First-principles data

r2SCAN predicts that Sm2Co15Ga2 (R-3m) has an occupation n_5d per Sm atom of 2.5, an E_F-referenced center of mass of the occupied Sm 5d partial DOS of -2.70 eV, an occupation n_3d per Co atom of 7.8, an E_F-referenced center of mass of the occupied Co 3d partial DOS of -2.64 eV, an occupation n_4s per Ga atom of 1.3 and an E_F-referenced center of mass of the occupied Ga 4s partial DOS of -7.50 eV.

r2SCAN gives La3CoSi2 (Pnma) an occupation n_5d per La atom of 2.2, an E_F-referenced center of mass of the occupied La 5d partial DOS of -1.93 eV, an occupation n_4f per La atom of 0.2, an E_F-referenced center of mass of the occupied La 4f partial DOS of -1.30 eV, an occupation n_3d per Co atom of 7.8 and an E_F-referenced center of mass of the occupied Co 3d partial DOS of -1.72 eV.

r2SCAN+rVV10 predicts that CsThSe2F (P2_1/m) has an occupation n_4p per Se atom of 4.7, an occupied Se 4p band center relative to the valence band maximum of -0.89 eV, an occupation n_2p per F atom of 5.5 and an occupied F 2p band center relative to the valence band maximum of -4.52 eV.

r2SCAN predicts that La2IrPd3Sn4 (P-4m2) has an occupation n_4d per Pd atom of 9.3, an E_F-referenced center of mass of the occupied Pd 4d partial DOS of -3.50 eV, an occupation n_5s per Sn atom of 1.4, an E_F-referenced center of mass of the occupied Sn 5s partial DOS of -7.83 eV, an occupation n_5p per Sn atom of 2.7 and an E_F-referenced center of mass of the occupied Sn 5p partial DOS of -3.09 eV.

r2SCAN gives NbRuGe (P-62m) an occupation n_4p per Ge atom of 2.9 and an E_F-referenced center of mass of the occupied Ge 4p partial DOS of -4.10 eV.

r2SCAN+U gives KNa2PuBr6 (R3) an occupation n_3p per K atom of 6.0, an occupied K 3p band center relative to the valence band maximum of -12.61 eV, an occupation n_6d per Pu atom of 1.8, an occupation n_5f per Pu atom of 5.2, an occupied Pu 5f band center relative to the valence band maximum of -0.56 eV and an occupation n_4p per Br atom of 5.5.

r2SCAN predicts that VNiGe (P2_1/m) has an occupation n_3d per V atom of 3.9, an E_F-referenced center of mass of the occupied V 3d partial DOS of -1.83 eV, an occupation n_3d per Ni atom of 8.9, an E_F-referenced center of mass of the occupied Ni 3d partial DOS of -2.44 eV, an occupation n_4s per Ge atom of 1.4 and an E_F-referenced center of mass of the occupied Ge 4s partial DOS of -9.82 eV.

r2SCAN predicts that Na6HgO4 (P6_3mc) has an occupation n_5d per Hg atom of 9.9, an occupied Hg 5d band center relative to the valence band maximum of -5.58 eV, an occupation n_2p per O atom of 5.3 and an occupied O 2p band center relative to the valence band maximum of -0.98 eV.

r2SCAN predicts that SrB2S4 (Cc) has an occupation n_2p per B atom of 2.3, an occupation n_3p per S atom of 4.5 and an occupied S 3p band center relative to the valence band maximum of -2.49 eV.

r2SCAN+rVV10 gives C4H4MnN8O2 (P2_1/c) an occupation n_2p per N atom of 3.0, an occupied N 2p band center relative to the valence band maximum of -5.94 eV, an occupation n_1s per H atom of 0.6 and an occupied H 1s band center relative to the valence band maximum of -7.87 eV.

r2SCAN predicts that K4Sr(CN2)3 (Im-3m) has an occupation n_3p per K atom of 6.0, an occupied K 3p band center relative to the valence band maximum of -12.80 eV, an occupation n_2p per C atom of 2.0, an occupied C 2p band center relative to the valence band maximum of -4.32 eV, an occupation n_2p per N atom of 4.1 and an occupied N 2p band center relative to the valence band maximum of -2.59 eV.

r2SCAN gives TaPd9Sb2 (P4/mmm) an occupation n_5d per Ta atom of 3.6, an E_F-referenced center of mass of the occupied Ta 5d partial DOS of -3.76 eV, an occupation n_4d per Pd atom of 9.3, an E_F-referenced center of mass of the occupied Pd 4d partial DOS of -3.30 eV, an occupation n_5s per Sb atom of 1.6 and an E_F-referenced center of mass of the occupied Sb 5s partial DOS of -10.10 eV.